{"formula": "β-arsenic telluride", "sg": "R-3m, rhombohedral", "xc": "rev-vdW-DF2", "depth of a free layer's highest filled level below the vacuum's [eV]": 5.06, "net moment of a free layer [μB per nm²]": 0, "calculated excess of a free layer's least direct gap over its band gap [eV]": 0.06, "calculated excess of a free layer's band gap over the crystal's [eV]": 0.53}